DFT results

## olivine-type Mg2GeS4
r²SCAN results
rms displacement at 298 K (S, a): 0.096 Å
rms displacement at 298 K (S, b): 0.097 Å
rms displacement at 298 K (S, c): 0.088 Å

## YSbSe3 (No. 11)
r2SCAN+rVV10 results
rms displacement at 298 K (Se, a): 0.107 Å
rms displacement at 298 K (Se, b): 0.100 Å
rms displacement at 298 K (Se, c): 0.115 Å

## La2B8O15 (No. 13)
r²SCAN results
rms displacement at 298 K (La, a): 0.063 Å
rms displacement at 298 K (La, b): 0.071 Å
rms displacement at 298 K (La, c): 0.070 Å
rms displacement at 298 K (B, a): 0.059 Å
rms displacement at 298 K (B, b): 0.057 Å
rms displacement at 298 K (B, c): 0.061 Å

## ZnS2O6F2 (P-3)
r2SCAN+rVV10 results
rms displacement at 298 K (Zn, c): 0.141 Å
rms displacement at 298 K (Zn, perpendicular to c): 0.109 Å
rms displacement at 298 K (S, c): 0.123 Å
rms displacement at 298 K (S, perpendicular to c): 0.108 Å
rms displacement at 298 K (O, c): 0.160 Å
rms displacement at 298 K (O, perpendicular to c): 0.123 Å

## AgSr2SbO6 (No. 14)
r²SCAN results
rms displacement at 298 K (Sb, a): 0.068 Å
rms displacement at 298 K (Sb, b): 0.061 Å
rms displacement at 298 K (Sb, c): 0.076 Å
rms displacement at 298 K (O, a): 0.097 Å
rms displacement at 298 K (O, b): 0.096 Å
rms displacement at 298 K (O, c): 0.102 Å

## CaIn2P2 (R-3m)
r2SCAN+rVV10 results
rms displacement at 298 K (Ca, c): 0.103 Å
rms displacement at 298 K (Ca, perpendicular to c): 0.095 Å
rms displacement at 298 K (In, c): 0.090 Å
rms displacement at 298 K (In, perpendicular to c): 0.097 Å
rms displacement at 298 K (P, c): 0.096 Å
rms displacement at 298 K (P, perpendicular to c): 0.084 Å

## Ga2Al2GeO8 (C2/m)
r²SCAN results
rms displacement at 298 K (Ge, a): 0.065 Å
rms displacement at 298 K (Ge, b): 0.051 Å
rms displacement at 298 K (Ge, c): 0.057 Å
rms displacement at 298 K (O, a): 0.074 Å
rms displacement at 298 K (O, b): 0.062 Å
rms displacement at 298 K (O, c): 0.073 Å

## GaTi5Sb2 (No. 140)
r²SCAN results
rms displacement at 298 K (Ti, c): 0.077 Å
rms displacement at 298 K (Ti, perpendicular to c): 0.073 Å
rms displacement at 298 K (Ga, c): 0.065 Å
rms displacement at 298 K (Ga, perpendicular to c): 0.075 Å
rms displacement at 298 K (Sb, c): 0.082 Å
rms displacement at 298 K (Sb, perpendicular to c): 0.066 Å

## KLiSO4 (P31c)
r²SCAN results
rms displacement at 298 K (K, c): 0.131 Å
rms displacement at 298 K (K, perpendicular to c): 0.143 Å
rms displacement at 298 K (Li, c): 0.124 Å
rms displacement at 298 K (Li, perpendicular to c): 0.131 Å
rms displacement at 298 K (S, c): 0.100 Å
rms displacement at 298 K (S, perpendicular to c): 0.105 Å

## LaInPO (R-3m)
r²SCAN results
rms displacement at 298 K (O, c): 0.086 Å
rms displacement at 298 K (O, perpendicular to c): 0.087 Å

## Bi2PdFeZr2 (No. 122)
r²SCAN results
rms displacement at 298 K (Zr, c): 0.072 Å
rms displacement at 298 K (Zr, perpendicular to c): 0.073 Å
rms displacement at 298 K (Fe, c): 0.071 Å
rms displacement at 298 K (Fe, perpendicular to c): 0.073 Å
rms displacement at 298 K (Pd, c): 0.073 Å
rms displacement at 298 K (Pd, perpendicular to c): 0.072 Å

## Ca5Te4Se (Immm)
r2SCAN+rVV10 results
rms displacement at 298 K (Ca, a): 0.106 Å
rms displacement at 298 K (Ca, b): 0.110 Å
rms displacement at 298 K (Ca, c): 0.106 Å
rms displacement at 298 K (Te, a): 0.098 Å
rms displacement at 298 K (Te, b): 0.096 Å
rms displacement at 298 K (Te, c): 0.097 Å

## KHo2CuSe4 (Cmcm)
r2SCAN+rVV10 results
rms displacement at 298 K (Cu, a): 0.120 Å
rms displacement at 298 K (Cu, b): 0.120 Å
rms displacement at 298 K (Cu, c): 0.112 Å
rms displacement at 298 K (Se, a): 0.088 Å
rms displacement at 298 K (Se, b): 0.098 Å
rms displacement at 298 K (Se, c): 0.103 Å

## Ruddlesden-Popper Al2La2SrO7
r²SCAN results
rms displacement at 298 K (O, c): 0.081 Å
rms displacement at 298 K (O, perpendicular to c): 0.076 Å

## InScAg2S4 (No. 82)
r²SCAN results
rms displacement at 298 K (Ag, c): 0.203 Å
rms displacement at 298 K (Ag, perpendicular to c): 0.198 Å
rms displacement at 298 K (Sc, c): 0.120 Å
rms displacement at 298 K (Sc, perpendicular to c): 0.130 Å
rms displacement at 298 K (In, c): 0.132 Å
rms displacement at 298 K (In, perpendicular to c): 0.136 Å

## Ba4KSb3O (No. 140)
r2SCAN+rVV10 results
rms displacement at 298 K (O, c): 0.108 Å
rms displacement at 298 K (O, perpendicular to c): 0.125 Å

## LaBiO4 (C2/c)
r²SCAN results
rms displacement at 298 K (O, a): 0.088 Å
rms displacement at 298 K (O, b): 0.087 Å
rms displacement at 298 K (O, c): 0.091 Å

## TiZrCa2Ge2O10 (No. 2)
r²SCAN results
rms displacement at 298 K (O, a): 0.084 Å
rms displacement at 298 K (O, b): 0.084 Å
rms displacement at 298 K (O, c): 0.091 Å

## CaSr2As2 (No. 72)
r2SCAN+rVV10 results
rms displacement at 298 K (Sr, a): 0.116 Å
rms displacement at 298 K (Sr, b): 0.106 Å
rms displacement at 298 K (Sr, c): 0.145 Å
rms displacement at 298 K (Ca, a): 0.103 Å
rms displacement at 298 K (Ca, b): 0.142 Å
rms displacement at 298 K (Ca, c): 0.095 Å

## Cs2Y2PaSe6 (C2/m)
r2SCAN+rVV10 results
rms displacement at 298 K (Pa, a): 0.089 Å
rms displacement at 298 K (Pa, b): 0.086 Å
rms displacement at 298 K (Pa, c): 0.110 Å
rms displacement at 298 K (Se, a): 0.105 Å
rms displacement at 298 K (Se, b): 0.105 Å
rms displacement at 298 K (Se, c): 0.110 Å

## Y3LaSe6 (No. 11)
r2SCAN+rVV10 results
rms displacement at 298 K (Se, a): 0.091 Å
rms displacement at 298 K (Se, b): 0.092 Å
rms displacement at 298 K (Se, c): 0.090 Å

## langasite-type NbAl3Sr3Si2O14
r²SCAN results
rms displacement at 298 K (Si, c): 0.068 Å
rms displacement at 298 K (Si, perpendicular to c): 0.070 Å
rms displacement at 298 K (O, c): 0.085 Å
rms displacement at 298 K (O, perpendicular to c): 0.094 Å

## MoTiTe3F (No. 156)
r2SCAN+rVV10 results
rms displacement at 298 K (F, c): 0.099 Å
rms displacement at 298 K (F, perpendicular to c): 0.197 Å

## ThSm2S5 (No. 62)
r²SCAN results
rms displacement at 298 K (S, a): 0.091 Å
rms displacement at 298 K (S, b): 0.090 Å
rms displacement at 298 K (S, c): 0.087 Å